Computed values

| Crystal | Symmetry | System | Method | Remark | Seebeck coefficient α for a doping density of 1e+18/cm³ at 900 K [μV/K] | Seebeck coefficient α for a doping density of 1e+19/cm³ at 900 K [μV/K] | Seebeck coefficient α for a doping density of 1e+20/cm³ at 900 K [μV/K] | Seebeck coefficient α for a doping density of 1e+21/cm³ at 900 K [μV/K] |
|---|---|---|---|---|---|---|---|---|
| Nb₁₂WO₃₃ (niobium tungsten oxide) | C2 | hole carriers | HSE06+SOC | The holes are so heavy that they may hop rather than move in bands, which the calculation assumes | 820 | 622 | 424 | 230 |
| MgCdTe₂ (magnesium cadmium telluride) | P3m1 | conduction-band electrons | r²SCAN+SOC | - | -642 | -445 | -250 | -86 |
| LaTaO₄ (lanthanum tantalate) | Cmc2₁ | conduction-band electrons | r²SCAN+SOC | - | -759 | -561 | -365 | -179 |
| PtSe (platinum selenide) | P4₂/mmc | hole carriers | HSE06+SOC | - | 677 | 553 | 357 | 176 |